{"compound": "NbPt9In2", "space_group": "P4/mmm", "method": "r²SCAN", "R at λ = 450 nm [%]": 61, "R at λ = 550 nm [%]": 65, "R at λ = 633 nm [%]": 63, "R at λ = 650 nm [%]": 62}
{"compound": "MgAg8Ga6", "space_group": "R-3", "method": "r²SCAN", "R at λ = 450 nm [%]": 75, "R at λ = 550 nm [%]": 77, "R at λ = 633 nm [%]": 79, "R at λ = 650 nm [%]": 79}
{"compound": "La8PtAu2", "space_group": "C2/m", "method": "r²SCAN", "R at λ = 450 nm [%]": 62, "R at λ = 550 nm [%]": 67, "R at λ = 633 nm [%]": 67, "R at λ = 650 nm [%]": 67}
{"compound": "YIrAl4Ge2", "space_group": "R-3m", "method": "r²SCAN", "R at λ = 450 nm [%]": 50, "R at λ = 550 nm [%]": 57, "R at λ = 633 nm [%]": 56, "R at λ = 650 nm [%]": 55}
{"compound": "LaZnAl", "space_group": "Imma", "method": "r²SCAN", "R at λ = 450 nm [%]": 65, "R at λ = 550 nm [%]": 66, "R at λ = 633 nm [%]": 62, "R at λ = 650 nm [%]": 62}
{"compound": "Pt2AgB", "space_group": "Cmcm", "method": "r²SCAN", "R at λ = 450 nm [%]": 55, "R at λ = 550 nm [%]": 55, "R at λ = 633 nm [%]": 58, "R at λ = 650 nm [%]": 58}
{"compound": "Dy3Sc2S7", "space_group": "C2/m", "method": "r²SCAN", "R at λ = 450 nm [%]": 23, "R at λ = 550 nm [%]": 19, "R at λ = 633 nm [%]": 15, "R at λ = 650 nm [%]": 14}
{"compound": "Sc2NiPt2", "space_group": "Immm", "method": "r²SCAN", "R at λ = 450 nm [%]": 48, "R at λ = 550 nm [%]": 54, "R at λ = 633 nm [%]": 57, "R at λ = 650 nm [%]": 58}